First-principles data

crystal & space group & case & method & remark & result \\
\hline
CuAsS$_2$ & Pnma, No. 62 & p-type carriers & r2SCAN + spin-orbit coupling & The undoped crystal's own electrons and holes change the coefficient by 10 μV/K or more up to 10¹⁹ per cm³ at 600 K and up to 10²⁰ at 900 K, and the second set's often at heavier doping and lower temperature too. Those values, of which some even have their sign reversed, hang on the gap, and on giving electrons and holes the same relaxation time. r2SCAN usually makes a gap too narrow & maximum S²σ/τ at 300 K for abs(S) ≥ 100 μV/K 6.8 ×10¹⁰ W/(m K² s) \\
Ca$_2$Rh$_3$Ir & R$\bar{3}$m, No. 166 & - & DFT (r2SCAN) & - & saturation magnetic polarisation J$_s$ 0.081 T; spin polarization P at the Fermi energy -15 % \\
CaCu$_3$Ga$_2$ & P6/mmm, No. 191 & - & DFT (r2SCAN) & - & dip position in the reflection spectrum 480 nm; minimum reflectance of the dip 53 % \\
Sr$_5$Cr$_3$O$_{12}$F & P2$_1$, No. 4 & - & r2SCAN+U & - & average electron effective mass 7.90 m0 \\